Calculated properties

r²SCAN predicts that CdMo6S8 (space group R-3, #148) has a N_4d(E_F) of Cd in states/(eV·Cd atom) of 0.011, a N_4d(E_F) of Mo in states/(eV·Mo atom) of 1.02 and a N_3p(E_F) of S in states/(eV·S atom) of 0.32.